- Ac2Fe2Ge2C (space group C2/m): r2SCAN band centre from the Fermi level (filled shells, Ge 4s) -8.66 eV, electrons per atom (filled shells, Ge 4p) 3.0, band centre from the Fermi level (filled shells, Ge 4p) -2.53 eV, electrons per atom (filled shells, C 2p) 3.2, band centre from the Fermi level (filled shells, C 2p) -3.32 eV
- Ca3Zn2Al7 (space group R-3m, No. 166): r2SCAN elastic constant (C11) 123 GPa, elastic constant (C12) 29.4 GPa, elastic constant (C13) 40.3 GPa, elastic constant (C33) 127 GPa, elastic constant (C44) 50.6 GPa, elastic constant (C14) -1.4 GPa
- ErUPt6 (space group P4/mmm, No. 123): r2SCAN+rVV10 (remark: 4f moments left out; the magnetic order is undecided) largest atomic moment 1.61 μB, magnetisation 0.00 T, size of the spin polarisation at Fermi level 0.00 %, lead of parallel spins over the best other order -4 meV per magnetic atom
- MgHf3S6 (space group C2/m), wavelength: 633, thickness: 10: r2SCAN+rVV10 redness a* 1, yellowness b* -24, chroma C* 24, share of sunlight that a flat surface absorbs 62 %, transmittance of daylight through a film 10 nm thick 89 %, width of the hyperbolic range of photon energy 0.77 eV
- LaRhZn (space group Pnma, No. 62): r2SCAN elastic constant (C44) 26.9 GPa, elastic constant (C55) 30.8 GPa, elastic constant (C66) 40.0 GPa
- C18H8N4O2 (space group C2/m, No. 12), under an applied pressure of 0.5 GPa: DD-r2SCANH computed band gap 3.8 eV
- C10H15LiO2S (space group P-1, No. 2): r2SCAN+rVV10 shear modulus 3.9 GPa, Young's modulus 10.4 GPa, Poisson ratio 0.34, density 1.31 g/cm³, hydrostatic bulk modulus 10.1 GPa, universal anisotropy index 8.5
- Sc2CrHfS6 (space group R3, No. 146): r2SCAN quadrupole coupling size (Hf) 688 MHz, highest NQR line (Hf) 146 MHz